At the r2SCAN+U shifted to the HSE06 gap level, Sr3Fe2CmO8 in Amm2 shows a refractive index extrapolated to infinite wavelength of 2.83, a high-frequency dielectric constant ε∞ of 7.99, a double refraction at long wavelengths of 0.890, a birefringence (λ = 589 nm) of 1.383 and a photon energy at which the direct absorption coefficient reaches 1 μm⁻¹ of 1.18 eV. According to r2SCAN shifted to the HSE06 gap, K4GeO3(NH2)2 in P21/c has a refractive index extrapolated to infinite wavelength of 1.61, a high-frequency dielectric constant ε∞ of 2.60, a RI at 589 nm of 1.63, a double refraction at long wavelengths of 0.020, a birefringence (λ = 589 nm) of 0.025 and a constringence of 37. At the r2SCAN shifted to the HSE06 gap level, Ba2RuH6 in Fm-3m shows a refractive index extrapolated to infinite wavelength of 2.04, a high-frequency dielectric constant ε∞ of 4.16, a RI at 589 nm of 2.10, a constringence of 23, a photon energy at which the direct absorption coefficient reaches 1 μm⁻¹ of 3.59 eV and a calculated absorption edge offset above Eg of 0.39 eV. At the r2SCAN shifted to the HSE06 gap level, Ba2PuPoO6 in C2/m shows a refractive index extrapolated to infinite wavelength of 2.16, a high-frequency dielectric constant ε∞ of 4.68, a RI at 589 nm of 2.24, a double refraction at long wavelengths of 0.062, a birefringence (λ = 589 nm) of 0.090 and a photon energy at which the direct absorption coefficient reaches 1 μm⁻¹ of 3.20 eV. According to r2SCAN+U+rVV10 shifted to the HSE06 gap, KAgNiCl6 in P312 has a refractive index extrapolated to infinite wavelength of 2.18, a high-frequency dielectric constant ε∞ of 4.73, a RI at 589 nm of 2.53, a double refraction at long wavelengths of 0.226, a birefringence (λ = 589 nm) of 0.983 and a photon energy at which the direct absorption coefficient reaches 1 μm⁻¹ of 1.59 eV. At the r2SCAN+rVV10 shifted to the HSE06 gap level, RbCdSb in P6_3/mmc shows a refractive index extrapolated to infinite wavelength of 3.22, a high-frequency dielectric constant ε∞ of 10.4, a RI at 589 nm of 3.24, a double refraction at long wavelengths of 1.308, a birefringence (λ = 589 nm) of 0.871 and a photon energy at which the direct absorption coefficient reaches 1 μm⁻¹ of 0.77 eV. At the r2SCAN shifted to the HSE06 gap level, SrUO2N in I4/mcm shows a refractive index extrapolated to infinite wavelength of 2.19, a high-frequency dielectric constant ε∞ of 4.79, a RI at 589 nm of 2.25, a double refraction at long wavelengths of 0.371, a birefringence (λ = 589 nm) of 0.412 and a constringence of 28. According to r2SCAN+rVV10 shifted to the HSE06 gap, C20H20N4 in P-1 has a refractive index extrapolated to infinite wavelength of 1.77, a high-frequency dielectric constant ε∞ of 3.12, a RI at 589 nm of 1.81, a double refraction at long wavelengths of 0.428, a birefringence (λ = 589 nm) of 0.484 and a constringence of 24.